Computed values

* Mn3 O5 (space group P-1, No. 2): r2SCAN+U electrons per atom (filled shells, Mn 3d) 4.9, band centre from the Fermi level (filled shells, Mn 3d) -4.78 eV, electrons per atom (filled shells, O 2p) 5.0, band centre from the Fermi level (filled shells, O 2p) -4.52 eV